Computed values

Q: What does r²SCAN give for tetragonal InAlSb2 (P-4m2)?
A: The hole Fröhlich mass is 0.27 m0 and the Fröhlich-model mass m* of conduction electrons is 0.15 m0.

Q: What does r²SCAN give for elpasolite Cs2NaScF6 (Fm-3m) (remark: The zero-point shift is larger than 1.5 eV, far beyond any that we have tested, so it's doubtful)?
A: The hole Fröhlich mass is 17 m0 and the Fröhlich-model mass m* of conduction electrons is 9.8 m0.